PET-OMat-S (machine-learned potential) run on AlIn2PSb2 (P3m1, No. 156), neutral missing Sb atom (v(Sb)) (site 1 of 4), 48 atoms per supercell, pure elements as reference finished: defect formation energy = 1.9 eV
HSE06 + SOC run on HfNiSi (Pnma) finished: undoped Seebeck coefficient (c, 300 K) = -59 μV/K, undoped Seebeck coefficient (c, 600 K) = -84 μV/K, undoped Seebeck coefficient (c, 900 K) = -96 μV/K
rVV10 run on ordered Al0.25Ga0.75SnS (Pm, No. 6), under 1.5 GPa (remark: doubtful: the cells may differ in a second way, such as a distortion that only some of them made, so their differences needn't come from the stated change) finished: volume = 24 Å³ per atom
GGA-PBEsol run on Fe2InTi (P4/mmm, No. 123) finished: elastic constant C12 = 91.54 GPa, elastic constant C13 = 143.1 GPa, elastic constant C33 = 235.8 GPa, elastic constant C44 = 115.0 GPa, largest spin moment on one atom = 0.779 μB, magnetocrystalline anisotropy (positive for an easy axis) = -0.024 meV/atom
r²SCAN run on Ba6O15Pd5 (C2, No. 5) finished: electrons per atom (filled shells, Ba 5p) = 5.9, band centre from the valence band top (filled shells, Ba 5p) = -11.54 eV, electrons per atom (filled shells, Pd 4d) = 8.0, band centre from the valence band top (filled shells, Pd 4d) = -3.79 eV, electrons per atom (filled shells, O 2p) = 5.1, band centre from the valence band top (filled shells, O 2p) = -2.96 eV
PET-OMat-S (machine-learned potential) run on Ga5InP6 (Pmm2, No. 25) finished: volume = 22 Å³ per atom
r2SCAN + SOC run on HoHO (F-43m), electrons finished: highest power factor over relaxation time (300 K) = 23 ×10¹⁰ W/(m K² s), highest power factor over relaxation time (600 K) = 74 ×10¹⁰ W/(m K² s), highest power factor over relaxation time (900 K) = 130 ×10¹⁰ W/(m K² s)
r²SCAN run on Ir4Sr3Zn2 (C2/m, No. 12), 193Ir Mössbauer spectroscopy finished: mean isomer shift against Ir metal = 1.42 mm/s
rMS-RPBEl run on Ge2SiTi3W3 (P-62m, No. 189) finished: density of states within about 0.2 eV of the Fermi level = 0.801 states/eV per atom
GGA-PBEsol run on BaF6Pb (R-3m, No. 166) finished: lowest optical phonon at the zone centre (negative if imaginary) = -53.76 cm⁻¹
r²SCAN run on NbMoIr2 (P4/mmm) finished: wavelength (dip in reflectance) = 740 nm, reflectance (dip in reflectance) = 54 %
r²SCAN run on CuGeP3Si (Cm, No. 8) finished: colour CIELAB (L*) = 71, colour CIELAB (a*) = 0.00, colour CIELAB (b*) = -2, colour CIELAB (C*) = 2
HSE06 + SOC run on Ga0.0625In0.9375As/Ga0.625Al0.375Sb heterostructure grown on Al0.8125Ga0.1875Sb(001) finished: electron barrier from the first layer into the second = 1.182 eV, hole barrier from the first layer into the second = -0.348 eV, computed first layer's gap = 0.165 eV, computed second layer's gap = 0.999 eV
DFT-LDA run on Nb2Mo3Si (Cmmm) (remark: doubtful: it includes the strain energy of another functional's geometry) finished: energy of mixing from Nb5Si and Mo5Si in the Cmmm structure = -42.28 meV/atom
r2SCAN+rVV10 with HSE06 band edges run on Hg3CdS4 (Pmn21), Li on Hg's site, site 2a at 0 0.17 0, in the growth that favours it most finished: formation energy with Fermi level in mid gap = 0.37 eV
r²SCAN run on La3NiPd (P21/m) finished: energy of formation = -0.4 eV per atom
r²SCAN run on Sr5Ge2Te2 (Cmce) finished: bulk modulus = 37 GPa
HSE run on CuGaGeS4 (I-4, No. 82) finished: computed band gap = 2.2 eV
r²SCAN run on AuNiSn4 (P4/mmm, No. 123), in the NiAuIn4 lattice finished: mean distance to the nearest neighbour = 2.714 Å, mean distance from the Sn site to its 9 nearest neighbours = 2.960 Å
r²SCAN run on AsCsCu (C2/m, No. 12), (010) facet, 4.1-Å-thick slab finished: surface electron affinity = 2.7 eV
r²SCAN run on NbPd2Ru (Pmma, No. 51) finished: quadrupole coupling size (Ru) = 53.2 MHz, highest NQR line (Ru) = 15.0 MHz
r2SCAN+rVV10 run on tetragonal MoSi2(001) on a monoclinic In2Ge2O7(010) substrate (remark: this method failed a lab check: work of separation) finished: work of separation = 2.15 J/m²
r²SCAN run on Ca2TiTaN4 (P2/m) finished: resistivity times mean free path along worst axis = 18.2 ×10⁻¹⁶ Ω m²
r2SCAN + SOC run on inverse perovskite Ba3GeO (Pnma, No. 62), hole-type charge carriers (remark: The undoped crystal's own electrons and holes change the coefficient by 10 μV/K or more up to 10¹⁹ per cm³ at 600 K and up to 10²⁰ at 900 K, and the second set's often at heavier doping and lower temperature too. Those values hang on the gap, and on giving electrons and holes the same relaxation time. r2SCAN usually makes a gap too narrow. HSE06 gives these bands a gap of 0.57 eV) finished: Seebeck coefficient at 300 K (doping 1e+18 per cm³) = 566 μV/K, Seebeck coefficient at 300 K (doping 1e+19 per cm³) = 370 μV/K, Seebeck coefficient at 300 K (doping 1e+20 per cm³) = 187 μV/K, Seebeck coefficient at 300 K (doping 1e+21 per cm³) = 59 μV/K
r2SCAN+rVV10 run on BaCaMgPSb (Cmc2_1, No. 36), T/K = 300 finished: lattice thermal conductivity (a) = 3.8 W/(m K), lattice thermal conductivity (b) = 2.0 W/(m K), lattice thermal conductivity (c) = 2.2 W/(m K)
r²SCAN run on O6RbRhTe (P312, No. 149) finished: distance to the next valence band of its spin = 0.33 eV
r2SCAN with HSE06 band edges run on interface between LaRh3 and Ge(100) (remark: this method failed its lab check) finished: electron barrier = 0.54 eV
MACE-MPA-0 (machine-learned potential) run on Al4CuMnNi2 (P4/mmm, No. 123) finished: bulk modulus = 124 GPa
r²SCAN run on RbAlTi3O8 (Cm) finished: electron density of states mass = 5.5 m_e, effective density of conduction states at 300 K = 3.2e+20 per cm³, distance to the next conduction band = 0.06 eV, hole mass = 2.1 m_e, hole density of states mass = 3.1 m_e, effective density of valence states at 300 K = 1.3e+20 per cm³
r2SCAN+rVV10 run on BaBi2SSc2 (P4/mmm, No. 123) finished: absorption of a small sphere in water (400 to 700 nm) = 14 μm²/μm³, absorption of a small sphere in water (700 to 1350 nm) = 7.7 μm²/μm³
r2SCAN+U run on AcBaCrO4 (I4mm, No. 107) finished: electron density of states mass = 0.56 m_e, effective density of conduction states at 300 K = 1.1e+19 per cm³, distance to the next conduction band of its spin = 0.19 eV, hole mass = 5.4 m_e, hole density of states mass = 9.7 m_e, effective density of valence states at 300 K = 7.6e+20 per cm³
HSE run on BBa3N3 (P4/mmm, No. 123) (remark: doubtful) finished: hole mass (harmonic mean over directions) = 0.554 m_e